Simulation summary

Task: estimate the r²SCAN result for a (103) slab of tetragonal Ba₂BiF₂ (#139) (remark: on (103), next to Ba and Bi).
Answer: r2SCAN E_act for H₂_ads dissociation 0.49 eV, dissociative adsorption barrier of gas-phase H₂ (r2SCAN) 0.403 eV and ETS for H₂ dissociation in r2SCAN 0.40 eV